Task: estimate the r2SCAN result for SrMgNiZn2 (space group Imm2, no. 44).
Answer: bulk elastic modulus 51 GPa

Task: estimate the r2SCAN+rVV10 result for cubic aluminum arsenide (110) on a tetragonal copper gallium diselenide (110) substrate, lattice match 3 (remark: this method missed its lab check).
Answer: VBO (AlAs relative to CuGaSe2) -0.41 eV and CBO (AlAs relative to CuGaSe2) 0.69 eV

Task: estimate the LDA result for TaPt (space group P4/nmm).
Answer: wavenumber of the lowest-lying optical phonon at the Brillouin zone centre (negative if imaginary) 115.3 cm-1

Q: What does r2SCAN give for YScGe2O7 (space group C2, no. 5) (remark: signs depend on the cell's orientation)?
A: The SHG coefficient d16 is -0.94 pm/V, the SHG coefficient d14 is -0.55 pm/V, the SHG coefficient d22 is -0.42 pm/V and the SHG coefficient d23 is 0.28 pm/V.

Task: estimate the r2SCAN result for Ti5Sn2C3 (space group R-3m).
Answer: interband contribution to ε2 at 0.5 eV 47, interband contribution to ε2 at 0.75 eV 37, interband contribution to ε2 at 1 eV 26, interband contribution to ε2 at 1.25 eV 25, interband contribution to ε2 at 1.5 eV 20 and interband contribution to ε2 at 2 eV 16

Task: estimate the HSE06 result for a neutral Ru interstitial in SrCaRu2Ge2 (space group P4mm) (24-atom cell, from the pure elements) (remark: doubtful: it includes the strain energy of another functional's geometry).
Answer: formation energy 2.59 eV

Q: What does r2SCAN+SOC give for the (001) facet of AuInTe2 (space group I-42m, no. 121) (t_film = 13.8 Å)?
A: The surface energy γ is 0.09 J/m2.

Task: estimate the r2SCAN+rVV10 result for PtTe2 (space group Cmcm, no. 63).
Answer: N(EF) 0.33 per eV per atom

Q: What does PET-OMAD-S (machine-learned potential) give for SrY3Si4 (space group Cm)?
A: The formation energy is -0.77 eV per atom.

Task: estimate the HSE06 result for fluorine incorporated on the oxygen sublattice in NaBr·2H2O (space group P2_1/c, no. 14) (Wyckoff 4e, x = 0.22, y = 0.01, z = 0.72).
Answer: (-1/+1) transition level above the valence band 2.82 eV and (-1/+1) transition level below the conduction band 2.92 eV

Task: estimate the r2SCAN+rVV10 result for Mg4Se3S (space group Pmn21) (at 300 K).
Answer: size of cubic forces relative to harmonic forces in per cent for classical thermal motion 21, four-phonon percentage of the total scattering rate of heat-carrying phonons 12 and tunnelling contribution as a percentage of thermal conductivity 1

Q: What does r2SCAN+rVV10 give for molybdenum disulfide monolayer in contact with AuIn2 (111)?
A: The unrelaxed W_sep is 0.475 J/m2, the interfacial separation d_int is 2.734 Å, the work function Φ of the contact is 4.211 eV and the E_vac(with sheet) − E_vac(without sheet) is 0.446 eV.